First-principles data

We ran DFT (r2SCAN) on YNiAuSi2 (I-4m2) and found that its density of states at the Fermi energy is 0.35 per eV per atom.
When uranium dodecaboride (UB₁₂) (Fm3̄m, No. 225) is calculated with DFT (r2SCAN), the density of states at the Fermi energy is 0.24 per eV per atom.
When La₅CoBi₂ (Pbam, No. 55) is calculated with r2SCAN+rVV10, the density of states at the Fermi energy is 0.69 per eV per atom.
When Pt₆Zn₈Al (R3̄, No. 148) is calculated with DFT (r2SCAN), the density of states at the Fermi energy is 0.36 per eV per atom.